Simulation summary

1. Ruddlesden–Popper Sr3Ti2O7 (space group I4/mmm): DFT-HSE06 cell volume V 307.4 Å³, number of atoms in the cell 24
2. VNiI2F (space group C2/m): MACE-MPA-0 (machine-learned potential) (remark: doubtful: it relaxed to a cell whose proportions differ from the given one's by over 8%) cell volume V 263.8 Å³, number of formula units Z 2
3. Ni4Pt (space group I4/m, #87): DFT-r2SCAN cell volume V (10 atoms) 116.1 Å³, volume per atom 11.61 Å³
4. orthorhombic perovskite SrZrO3 (space group Pnma, #62): optB88-vdW cell volume V 279.8 Å³, number of atoms in the cell 20